According to r²SCAN+rVV10 with HSE06 band edges, P63/mmc V2GaC(0001) on Fd-3m Ge(111) (remark: this method failed a lab check: a barrier's change between two metals on one substrate) has a φ_Bn of 0.65 eV and a φ_Bp of 0.02 eV.

At the r²SCAN+rVV10 with HSE06 band edges level, a cubic HoTe (100) contact to cubic KCl (100), coincidence cell 2 (remark: this method failed a lab check: a barrier's change between two metals on one substrate; 4f levels left out) shows a φ_Bn of 1.60 eV and a φ_Bp of 4.99 eV.